Computed values

Task: estimate the r²SCAN with HSE06 band edges result for interstitial Ge in Ca2Ge in Fm-3m (in the growth that favours it most) (remark: further charges may be stable).
Answer: formation energy with Fermi level in mid gap 1.14 eV

Task: estimate the HSE result for anticotunnite Li2O (+1.5% biaxial strain parallel to (100)).
Answer: lattice constant a 5.024 Å, lattice constant b 3.132 Å, lattice constant c 5.901 Å, density 2.138 g/cm³, mean distance to the nearest neighbour 1.937 Å and shortest distance from Li to its first shell of neighbours 1.933 Å
When unstrained Li2O (Fm-3m) is measured, the density is 2.013 g/cm³ (given as specific gravity).

Task: estimate the r²SCAN+rVV10 result for SrGa2Bi in #11.
Answer: plasma frequency 3.93 eV, rms Fermi velocity 6.16 ×10⁵ m/s, resistivity times mean free path 21.2 ×10⁻¹⁶ Ω m², lowest plasma frequency 3.11 eV, highest plasma frequency 4.40 eV and resistivity times mean free path along best axis 17.7 ×10⁻¹⁶ Ω m²

Q: What does r²SCAN give for Ni2Pt3Zn (100) in #123 (terminated by half a plane of Pt over Ni2Zn)?
A: The tensile surface stress averaged over directions is 0.7 N/m.

Task: estimate the r²SCAN result for ordered YIn0.75Ga0.25 in #25.
Answer: Curie temperature 48 K, mean field temperature 54 K, Curie Weiss temperature 54 K and magnon bandwidth 166 meV

Task: estimate the r²SCAN result for Sc6RuBi2 in #189.
Answer: shear modulus 39.5 GPa, Young's modulus 101 GPa, Poisson ratio 0.27, density 6.28 g/cm³, hydrostatic bulk modulus 74.1 GPa and universal anisotropy index 0.26

Task: estimate the r²SCAN+U and HSE06 result for Bi2FeF8 in #12.
Answer: highest polar longitudinal frequency 583 cm-1

Q: What does r²SCAN give for MgNi3B2 in #181?
A: The electron phonon coupling lambda is 0.10, the three lowest branches share of lambda is 11 %, the superconducting temperature is 0.00 K, the superconducting temperature anisotropic is 0.00 K, the Sommerfeld coefficient with phonon enhancement is 2.6 mJ/(K² mol of formula units) and the states of both spins at Fermi level is 0.17 per eV per atom.

Task: estimate the HSE06 + spin-orbit coupling result for free carriers (electrons) in Al2SnS4 in #66.
Answer: Seebeck coefficient at 900 K (doping 1e+18 per cm³) -669 μV/K, Seebeck coefficient at 900 K (doping 1e+19 per cm³) -471 μV/K, Seebeck coefficient at 900 K (doping 1e+20 per cm³) -281 μV/K and Seebeck coefficient at 900 K (doping 1e+21 per cm³) -136 μV/K

Q: What does r²SCAN give for In2SeS2 in #8?
A: The volume is 25.4 Å³/atom.

Q: What does r²SCAN give for RhSi3P3 in P1?
A: The computed least direct gap slope with log volume is -0.96 eV and the hydrostatic bulk modulus is 132 GPa.

Q: What does GGA-PBEsol give for BaSrZnB2O6 in #8?
A: The lowest optical phonon at the zone centre (negative if imaginary) is 92.00 cm⁻¹, the mean electronic relative permittivity is 3.586 and the long-wavelength refractive index (mean over directions) is 1.894.

Q: What does rVV10 give for CoP in Pnma?
A: The elastic constant C33 is 294 GPa, the elastic constant C44 is 105 GPa and the elastic constant C66 is 103 GPa.

Task: estimate the r²SCAN+rVV10 result for CsPd3Rh3Te12 in #162.
Answer: net magnetic moment 0.00 μB/atom

Task: estimate the r²SCAN result for Ba2PdH2S10O34 in #2.
Answer: shear modulus 11.5 GPa, Young's modulus 30.3 GPa, Poisson ratio 0.32, density 3.05 g/cm³, hydrostatic bulk modulus 24.7 GPa and universal anisotropy index 3.2

Q: What does r²SCAN give for Ca2Co2Ga3 in #12?
A: The states at the Fermi level per eV per atom of its element (Ca 3d) is 0.23, the states at the Fermi level per eV per atom of its element (Co 3d) is 0.78, the states at the Fermi level per eV per atom of its element (Ga 4s) is 0.026 and the states at the Fermi level per eV per atom of its element (Ga 4p) is 0.30.